First-principles data

Fe₁₇Tb₂C (space group C2/m); r²SCAN+DMFT at 600 K with a fixed double counting; relative change in ρ at one-tenth of the assumed scattering rate: 5 %; electronic thermal conductivity κe in the paramagnetic state at 600 K from DMFT: 13.7 W m-1 K-1